formula & space group & method & lattice vibrational entropy at 50 K [J/(mol K)] & lattice vibrational entropy at 100 K [J/(mol K)] & lattice vibrational entropy at 200 K [J/(mol K)] & lattice vibrational entropy at 298 K [J/(mol K)] & lattice vibrational entropy at 600 K [J/(mol K)] & lattice vibrational entropy at 1000 K [J/(mol K)] \\
\hline
Na$_3$FeS$_3$ & P2$_1$/c, #14 & r2SCAN & 23.1 & 76.3 & 165.2 & 227.5 & 344.4 & 432.6 \\
Sr$_2$YGaS$_5$ & Cmc2$_1$, #36 & r2SCAN & 28.8 & 93.6 & 207.0 & 286.2 & 436.5 & 549.9 \\